{"compound": "tetragonal Sn2CsBr5", "space_group": "I4/mcm, No. 140", "method": "r2SCAN+rVV10", "average electron effective mass [mₑ]": 0.43}
{"compound": "Janus SnSSe", "system": "atomically thin sheet, N = 5 layers", "method": "r2SCAN+rVV10", "average electron effective mass [mₑ]": 0.35}
{"compound": "rhombohedral InAlO3", "space_group": "R3c, No. 161", "method": "PBEsol+D3", "average electron effective mass [mₑ]": 0.29}
{"compound": "tetragonal yttrium oxytelluride", "space_group": "I4/mmm, No. 139", "system": "(001) plane strained biaxially by +2%", "method": "GGA-PBE", "average electron effective mass [mₑ]": 1.71}
{"compound": "tetragonal LiBGeS4", "space_group": "I-4, No. 82", "method": "r2SCAN+D3(BJ)", "average electron effective mass [mₑ]": 1.07}
{"compound": "monoclinic zirconium trisulfide", "space_group": "P21/m, No. 11", "method": "HSE06 with spin-orbit coupling where it matters", "average electron effective mass [mₑ]": 0.74}
{"compound": "perovskite potassium magnesium fluoride", "space_group": "Pm-3m, No. 221", "method": "PBEsol+D3(BJ)", "average electron effective mass [mₑ]": 0.51}
{"compound": "Zn2STe", "space_group": "R3m", "method": "PBE+D3", "average electron effective mass [mₑ]": 0.12}
{"compound": "MgZnTe2", "space_group": "P63mc", "method": "GLLB-SC", "average electron effective mass [mₑ]": 0.14}
{"compound": "rhombohedral InBPSb", "space_group": "R3m, No. 160", "system": "(0001) plane strained biaxially by -1.5%", "method": "vdW-DF-C09", "average electron effective mass [mₑ]": 0.31}
{"compound": "B3 beryllium telluride", "system": "+2% uniaxial deformation along [111], cell otherwise fixed", "method": "GGA-PBEsol", "average electron effective mass [mₑ]": 0.34}
{"compound": "Sr2ZnTeO6", "space_group": "C2/m", "method": "r²SCAN", "average electron effective mass [mₑ]": 0.37}
{"compound": "fluorite-type strontium fluoride", "system": "under 20 GPa", "method": "SCAN", "average electron effective mass [mₑ]": 0.52}
{"compound": "tetragonal PTO", "space_group": "P4mm, No. 99", "system": "under 12 GPa", "method": "LDA", "remark": "doubtful", "average electron effective mass [mₑ]": 0.64}
{"compound": "rhombohedral B2AsSb", "space_group": "R3m, No. 160", "system": "+1.5% strain applied along the [0001] axis", "method": "PBE+D3", "average electron effective mass [mₑ]": 0.30}
{"compound": "rhombohedral LiO3Br", "space_group": "R3m, No. 160", "method": "GGA-PBE", "average electron effective mass [mₑ]": 1.98}